Formula; Symmetry; Functional; Average C_abs/V of a small sphere in water (λ = 400–700 nm) [μm² per μm³]
Sb10Te3; R-3m, #166; r2SCAN meta-GGA; 7.4